DFT results

crystal; symmetry; theory; remark; result
rhombohedral InGa3AlP5; R3m, No. 160; SevenNet-l3i5 (machine-learned potential); -; "unit cell volume (hexagonal axes) 655.5 Å³; number of formula units Z 3"
rhombohedral HgGa4Sb4Se; R3m, No. 160; DFT-HSE06; -; unit cell volume (hexagonal axes, Z = 3) 871.2 Å³
Ta7Fe6; R-3m; DFT-r2SCAN; doubtful; "unit cell volume (hexagonal axes, Z = 3) 578.2 Å³; volume per atom 14.83 Å³"
orthorhombic PbNiPt2O6; Cmmm, No. 65; DFT-r2SCAN; -; "unit cell volume 241.0 Å³; number of atoms in the cell 20"